Computed values

crystal & space group & system & method & remark & result \\
\hline
B5AlAs2Sb4 & P3m1, trigonal & - & MACE-MPA-0 (machine-learned potential) & without LO-TO splitting & highest phonon wavenumber at q = 0 (without LO–TO splitting) 508 cm-1 \\
Ge2ZrF8 & C2/m & sheet, 3 layers & rVV10 & - & energy of cleavage 0.29 J m-2 \\
NiSnTe & Pmn21, orthorhombic & - & r2SCAN & - & second-order elastic constant C11 127 GPa; second-order elastic constant C12 41.7 GPa; second-order elastic constant C13 76.2 GPa; second-order elastic constant C22 181 GPa; second-order elastic constant C23 56.8 GPa; second-order elastic constant C33 120 GPa \\
Ce2NiSiI2 & P3m1 & - & r²SCAN+rVV10 & - & calculated band gap 0.14 eV \\